Calculated properties

ordered In0.5GaAl0.5S3 [C2/c] by DFT (r2SCAN) => electron effective mass me* at 7° from a 0.22 m_e, me*[010] 0.24 m_e, electron effective mass at 7° from the normal to the ab plane 0.27 m_e
AgGa3As2Se2 [P-4m2] by hybrid DFT (HSE06) => calculated energy gap 1.0 eV